At the DFT (PBEsol) level, the (100) surface of Ni3In (I4/mmm) (5.7 Å film) shows a work function of 4.70 eV.
According to DFT (r2SCAN), the (210) surface of B2 ruthenium monoaluminide has a work function of 4.33 eV.